Compound & Space group & Functional & Result \\
\hline
monoclinic ordered CoNiSi0.5Ge0.5 & Pm, No. 6 & GGA-PBE & unit cell volume 136.0 Å³; number of atoms in the cell 12 \\
tetragonal VGaRu2 & P4/mmm, No. 123 & LDA & unit cell volume 51.76 Å³; number of atoms in the cell 4 \\
tetragonal Rb2NiBr5 & I4mm, No. 107 & PET-OMat-S (machine-learned potential) & unit cell volume 572.9 Å³; number of formula units Z 2 \\
monoclinic LuNbO4 & P2/c, No. 13 & r2SCANh & unit cell volume 140.6 Å³; number of atoms in the cell 12; volume per atom 11.72 Å³ \\
tetragonal NaAlSiS4 & I-4, No. 82 & GGA-PBEsol & unit cell volume (14 atoms) 324.8 Å³ \\
GeSe2 & P3121 & GGA-PBEsol & unit cell volume 234.7 Å³; number of formula units Z 3 \\
cubic Ra2MgPuO6 & Fm-3m, No. 225 & r²SCAN & unit cell volume 606.0 Å³; number of formula units Z 4 \\
orthorhombic Rb2CdO2 & Pbcn, No. 60 & r²SCAN & unit cell volume (20 atoms) 423.8 Å³; volume per atom 21.19 Å³ \\
Rh3Sn2Ge2 & I213 & r²SCAN & unit cell volume 501.5 Å³; number of atoms in the cell 28; volume per atom 17.91 Å³ \\
NaCrF6 & R-3 & r2SCAN+U & unit cell volume (hexagonal axes, 24 atoms) 327.1 Å³ \\
tetragonal ScInN2 & I41/amd, No. 141 & r²SCAN & unit cell volume 192.5 Å³; number of formula units Z 4 \\
tetragonal ScZn4As2 & P42/mnm, No. 136 & GGA-PBEsol & unit cell volume (Z = 2) 243.4 Å³; volume per atom 17.39 Å³ \\
hexagonal VMoN2 & P63/mmc, No. 194 & LDA & unit cell volume (8 atoms) 71.92 Å³; volume per atom 8.990 Å³ \\
cubic PtRuAl2 & Fm-3m, No. 225 & PET-OMat-S (machine-learned potential) & unit cell volume 221.8 Å³; number of formula units Z 4 \\
orthorhombic CrNbO4 & Cmmm, No. 65 & RPBE & unit cell volume 134.7 Å³; number of atoms in the cell 12 \\
rhombohedral ordered CdSn0.5Ge0.5O3 & R3, No. 146 & LDA & unit cell volume (hexagonal axes) 356.9 Å³; number of atoms in the cell 30 \\
cubic LuMg2Ni & Fm-3m, No. 225 & GGA-PBEsol & unit cell volume 294.2 Å³; number of formula units Z 4 \\
orthorhombic K4Nb2S11 & Pca21, No. 29 & GGA-PBEsol & unit cell volume 1735 Å³; number of formula units Z 4 \\
tetragonal Co3Si2 & P4/mmm, No. 123 & GGA-PBEsol & unit cell volume 104.0 Å³; number of formula units Z 2 \\
orthorhombic BaCuScTe3 & Cmcm, No. 63 & GGA-PBE & unit cell volume (24 atoms) 713.3 Å³ \\
hexagonal Ti6CuP2 & P-62m, No. 189 & r²SCAN & unit cell volume 134.5 Å³; number of formula units Z 1; volume per atom 14.95 Å³ \\
HfCuSiAs & P4/nmm & r²SCAN & unit cell volume (Z = 2) 126.9 Å³ \\
tetragonal Tl2CoPdF6 & P4/mmm, No. 123 & r2SCANh & unit cell volume (Z = 1) 150.0 Å³ \\
rutile (TiO2) & - & PW91 & unit cell volume 63.77 Å³; number of atoms in the cell 6 \\
monoclinic HfTiSnO6 & P21/c, No. 14 & r²SCAN & unit cell volume (36 atoms) 410.4 Å³ \\
KNaGdTaO5 & P4/nmm & r²SCAN & unit cell volume 263.7 Å³; number of formula units Z 2 \\
monoclinic NiZrF7 & P21, No. 4 & r2SCAN+U+rVV10 & unit cell volume 216.7 Å³; number of formula units Z 2; volume per atom 12.04 Å³ \\
hexagonal Hg3AsS4Cl & P63mc, No. 186 & MS2 & unit cell volume 453.2 Å³; number of formula units Z 2 \\
Mo31O45(TeO3) & R3 & r2SCAN+U & unit cell volume (hexagonal axes, 240 atoms) 2914 Å³ \\
tetragonal Pb4HgS3Se2 & I4mm, No. 107 & GGA-PBEsol & unit cell volume (Z = 2) 514.7 Å³; volume per atom 25.73 Å³ \\
Ta2NbW2Si4 & C2/m & PET-OMAD-S (machine-learned potential) & unit cell volume 276.8 Å³; number of atoms in the cell 18 \\
trigonal MgZn2O3 & P-3m1, No. 164 & MACE-MPA-0 (machine-learned potential) & unit cell volume (Z = 1) 60.02 Å³ \\